With DFT-r2SCAN, we obtain for RbNa₂Nb₃O₉ in P6mm, No. 183 an electronic permittivity of 4.33.
With DFT-r2SCAN, we obtain for Rb₄Ba₅W₇O₂₈ in P2, No. 3 an electronic permittivity of 2.91, a lowest optical vibration at Γ of 18 cm⁻¹ and a highest vibration at Γ, with the longitudinal shift of 964 cm⁻¹.